Computed values

| Formula | Symmetry | Method | Result |
|---|---|---|---|
| Nb2AsP | Imm2 | PET-OMAD-S (machine-learned potential) | cell volume V (8 atoms) 131.1 Å³; volume per atom 16.39 Å³ |
| cubic strontium titanate | Pm-3m | DFT (r2SCAN) | volume of the conventional unit cell 59.64 Å³; number of atoms in the cell 5; volume per atom 11.93 Å³ |
| Cs2Ca2AsBi | P4mm | vdW-DF | cell volume V (6 atoms) 257.2 Å³ |
| Tb2CoS4 | Fd-3m | DFT (PBE) | unit cell volume (Z = 8) 1317 Å³ |
| Pb2Si23O47(O2) | P1 | DFT (r2SCAN) | unit-cell volume (74 atoms) 1118 Å³; volume per atom 15.11 Å³ |
| La4SiGeS2 | I-4m2 | PET-OMat-S (machine-learned potential) | unit cell volume (16 atoms) 445.8 Å³ |
| Sm2Ti2O5S2 | I4/mmm | revTPSS | volume of the conventional unit cell 337.7 Å³; number of formula units Z 2 |
| NaBrCl2 | R-3m | DFT (LDA) | unit cell volume (hexagonal axes, 12 atoms) 285.9 Å³ |